First-principles data

| Crystal | Method | Remark | Interfacial work of separation [J/m^2] |
|---|---|---|---|
| Pm-3m HoMg(110)/Cmce phosphorus(010) stack | r2SCAN+rVV10 | this method failed a lab check: work of separation | 1.80 |